Calculated properties

* Rb2CuBrCl3 (Aea2): r2SCAN+U+rVV10 net moment 0.14 μB per atom